Computed values

* hexagonal Al3U [#194]: r2SCAN spin polarisation of the current, negative for the minority spin 0.00 %, lowest plasma frequency of any direction 2.27 eV, highest plasma frequency of any direction 2.93 eV, resistivity times mean free path 24.3 10⁻¹⁶ Ω m², resistivity times mean free path, along the best axis 20.1 10⁻¹⁶ Ω m², resistivity times mean free path, along the worst axis 27.0 10⁻¹⁶ Ω m²
* β-ZnPd [#123]: r2SCAN spin polarisation of the current, negative for the minority spin 0.00 %, lowest plasma frequency of any direction 6.36 eV, highest plasma frequency of any direction 9.26 eV, resistivity times mean free path 10.9 10⁻¹⁶ Ω m², resistivity times mean free path, along the best axis 7.2 10⁻¹⁶ Ω m², resistivity times mean free path, along the worst axis 14.7 10⁻¹⁶ Ω m²
* monoclinic Bi3Pb [#12]: r²SCAN+rVV10 spin polarisation of the current, negative for the minority spin 0.00 %, root-mean-square Fermi velocity 5.25 10⁵ m/s, lowest plasma frequency of any direction 1.94 eV, resistivity times mean free path 59.0 10⁻¹⁶ Ω m², resistivity times mean free path, along the best axis 53.1 10⁻¹⁶ Ω m², resistivity times mean free path, along the worst axis 71.2 10⁻¹⁶ Ω m²
* cubic OsSc2Li [#225]: r2SCAN spin polarisation of the current, negative for the minority spin 0.00 %, lowest plasma frequency of any direction 4.36 eV, highest plasma frequency of any direction 4.36 eV, resistivity times mean free path 11.1 10⁻¹⁶ Ω m², resistivity times mean free path, along the best axis 11.1 10⁻¹⁶ Ω m², resistivity times mean free path, along the worst axis 11.1 10⁻¹⁶ Ω m²